DFT results

- KCu2ScB2S6 in P-3: HSE06 cell volume V 265.8 Å³, number of formula units Z 1
- Rh3Ga in Pmmn: r²SCAN volume of the unit cell 110.3 Å³, number of formula units Z 2
- AsS (arsenic monosulfide) in Fm-3m: rev-vdW-DF2 volume of the conventional unit cell 153.5 Å³, number of atoms in the cell 8
- D022 NbPd3 in I4/mmm: PBEsol volume of the unit cell (Z = 2) 119.7 Å³
- TaBP2O9 in Cc: r²SCAN cell volume V 635.4 Å³, number of formula units Z 4, volume per atom 12.22 Å³
- CaPb3 in Pm-3m: PET-OMat-S (machine-learned potential) cell volume 122.6 Å³, number of formula units Z 1, volume per atom 30.65 Å³
- CuRu2O4 in Fd-3m: r²SCAN unit cell volume 614.3 Å³, number of atoms in the cell 56
- CuBTe2 in Pna21: HSE06+D3 unit cell volume (16 atoms) 331.4 Å³
- TiHfCN in P4mm: r²SCAN cell volume (8 atoms) 88.44 Å³
- BeP2N4 in P21/m: PBE unit-cell volume (Z = 2) 134.3 Å³
- Al4GaN5 in Immm: PBEsol cell volume 170.2 Å³, number of formula units Z 2
- Mg2Hg4TeSSe4 in C2/m: r²SCAN unit cell volume 558.9 Å³, number of formula units Z 2
- TiSe in P-6m2: r²SCAN unit cell volume (Z = 1) 34.20 Å³, volume per atom 17.10 Å³
- BaCaMg4Au6 in I4/mmm: r²SCAN unit-cell volume 496.2 Å³, number of formula units Z 2
- Pb5SnZnTe7 in R3m: MACE-MPA-0 (machine-learned potential) cell volume V (hexagonal axes) 1417 Å³, number of atoms in the cell 42
- NaBaBO3 in C2/m: r²SCAN unit-cell volume 323.5 Å³, number of atoms in the cell 24
- Na3AgAu2Se3 in C2/m: r2SCANh unit cell volume 955.8 Å³, number of formula units Z 4
- MnCo2Ni2Pt3 in Cm: r²SCAN unit cell volume (16 atoms) 209.3 Å³, volume per atom 13.08 Å³
- Y4MgCo in F-43m: r²SCAN cell volume V 2546 Å³, number of formula units Z 16, volume per atom 26.52 Å³
- Sr6Lu17AgO32 in Pm: HSE06 volume of the conventional unit cell (Z = 1) 775.6 Å³
- TiVCr2C4 in P-3m1: r²SCAN unit cell volume 70.96 Å³, number of atoms in the cell 8
- SrCu2Ga2 in P4/nmm: PBEsol cell volume V (Z = 2) 183.0 Å³
- cubic Cr3B7O13I boracite: r2SCAN+U unit cell volume 1812 Å³, number of atoms in the cell 192
- CuInSnSe4 in Imma: PBEsol unit-cell volume (Z = 4) 664.2 Å³
- Zr4MoN5 in R-3m: MACE-MPA-0 (machine-learned potential) unit-cell volume (hexagonal axes) 357.6 Å³, number of atoms in the cell 30, volume per atom 11.92 Å³
- NbPd2Al in P4/mmm: PET-OMAD-S (machine-learned potential) conventional cell volume (Z = 1) 59.41 Å³
- rock-salt hafnium nitride: PBEsol unit cell volume 90.53 Å³, number of atoms in the cell 8, volume per atom 11.32 Å³
- face-centered cubic platinum: PBE unit-cell volume (4 atoms) 62.55 Å³
- LaBiAl2O6 in R32: PET-OMat-S (machine-learned potential) unit cell volume (hexagonal axes) 332.7 Å³, number of formula units Z 3
- TaNiAl2 in P4/mmm: SevenNet-l3i5 (machine-learned potential) unit cell volume 58.94 Å³, number of formula units Z 1
- A15 niobium-germanium: r2SCANh unit cell volume (8 atoms) 135.5 Å³
- V4Rh in C2/m: HSE06 cell volume 130.3 Å³, number of atoms in the cell 10